DFT results

Compound & Symmetry & Method & Hull distance [meV/atom] & DOS at the Fermi level [per eV per atom] & γ$_{band}$ [mJ/(mol K²)] & Density [g/cm³] & Fermi-level DOS including spin-orbit effects [per eV per atom] \\
\hline
W$_{2}$AgO$_{2}$Br$_{6}$ & Cm, #8 & r2SCAN+U+rVV10 & 15 & 0.10 & 2.5 & 6.13 & 0.10 \\